compound & space group & functional & result \\
\hline
CsFe$_4$HC$_{13}$O$_{13}$ & Cc & r2SCAN+rVV10 & electron DOS mass m$_{de}$ 21 mₑ; N$_c$ at 300 K 2.4e+21 cm⁻³; E$_{CB2}$ − E$_{CB1}$ 0.00 eV; hole density-of-states effective mass 24 mₑ; hole effective density of states (Nv) at 300 K 2.9e+21 cm⁻³; E(VB) − E(VB−1) 0.00 eV \\
C15H16N2S & P-1 & r2SCAN+rVV10 & electron DOS mass m$_{de}$ 2.0 mₑ; N$_c$ at 300 K 6.9e+19 cm⁻³; E$_{CB2}$ − E$_{CB1}$ 0.23 eV; m$_h$ 7.7 mₑ; hole density-of-states effective mass 11 mₑ; hole effective density of states (Nv) at 300 K 8.8e+20 cm⁻³ \\
TaMnRhGa & F-43m & r²SCAN & electron DOS mass m$_{de}$ 2.9 mₑ; N$_c$ at 300 K 1.2e+20 cm⁻³; E$_{CB2}$ − E$_{CB1}$ 0.05 eV; m$_h$ 0.41 mₑ; hole density-of-states effective mass 0.81 mₑ; hole effective density of states (Nv) at 300 K 1.8e+19 cm⁻³ \\
Sr$_2$PbNiO$_5$ & Cmc2$_1$ & r2SCAN+U & electron DOS mass m$_{de}$ 0.41 mₑ; N$_c$ at 300 K 6.5e+18 cm⁻³; CB1–CB2 separation within the CBM spin channel 0.74 eV; m$_h$ 3.7 mₑ; hole density-of-states effective mass 5.5 mₑ; hole effective density of states (Nv) at 300 K 3.2e+20 cm⁻³ \\
LiAgCaBr$_4$ & Imma & r2SCAN+rVV10 & electron DOS mass m$_{de}$ 0.35 mₑ; N$_c$ at 300 K 5.2e+18 cm⁻³; E$_{CB2}$ − E$_{CB1}$ 0.91 eV; m$_h$ 2.2 mₑ; hole density-of-states effective mass 2.6 mₑ; hole effective density of states (Nv) at 300 K 1e+20 cm⁻³ \\
ZnAlAsS & R3m & r²SCAN & electron DOS mass m$_{de}$ 0.20 mₑ; N$_c$ at 300 K 2.3e+18 cm⁻³; E$_{CB2}$ − E$_{CB1}$ 1.50 eV; m$_h$ 0.54 mₑ; hole density-of-states effective mass 1.3 mₑ; hole effective density of states (Nv) at 300 K 3.7e+19 cm⁻³ \\
Ba$_3$HfNb$_4$O$_{15}$ & P4bm & r²SCAN & electron DOS mass m$_{de}$ 3.2 mₑ; N$_c$ at 300 K 1.4e+20 cm⁻³; E$_{CB2}$ − E$_{CB1}$ 0.00 eV; m$_h$ 0.81 mₑ; hole density-of-states effective mass 4.3 mₑ; hole effective density of states (Nv) at 300 K 2.3e+20 cm⁻³ \\
KGaAl2Br8 & R-3 & r2SCAN+rVV10 & electron DOS mass m$_{de}$ 0.54 mₑ; N$_c$ at 300 K 1e+19 cm⁻³; E$_{CB2}$ − E$_{CB1}$ 0.49 eV; m$_h$ 3.1 mₑ; hole density-of-states effective mass 8.1 mₑ; hole effective density of states (Nv) at 300 K 5.8e+20 cm⁻³ \\
Sm$_7$VO$_4$Se$_8$ & Pbam & r²SCAN & electron DOS mass m$_{de}$ 5.0 mₑ; N$_c$ at 300 K 2.8e+20 cm⁻³; CB1–CB2 separation within the CBM spin channel 0.00 eV; energy distance to the bottom of the conduction band of opposite spin 0.50 eV; m$_h$ 18 mₑ; hole density-of-states effective mass 7.9 mₑ \\
Cs$_2$YbMgBi$_2$ & P-4m2 & r2SCAN+rVV10 & electron DOS mass m$_{de}$ 0.48 mₑ; N$_c$ at 300 K 8.4e+18 cm⁻³; E$_{CB2}$ − E$_{CB1}$ 0.30 eV; E(VB) − E(VB−1) 0.00 eV \\